Na2CO3 in C2/c
functional: r2SCAN
volumetric mass density: 2.61 g/cc
decomposition energy (negative if stable): -235 meV per atom
cohesive energy: 4.92 eV atom⁻¹
measured: Na2CO3 (C2/m): cohesive energy = 2809.5 kJ/mol (298 K); Na2CO3 (monoclinic, C2/m): density = 2.533 g/cm³ (293 K)